- Mg5 Pd4 Pt1 [P4/mmm, #123]: DFT-PBEsol (remark: doubtful) density of states within about 0.2 eV of the Fermi level 0.254 states/eV per atom